Calculated properties

When Ba6S5Te (space group C2/m) is calculated with r²SCAN+rVV10, the 46 component of the elastic stiffness tensor in Voigt notation is 11.6 GPa.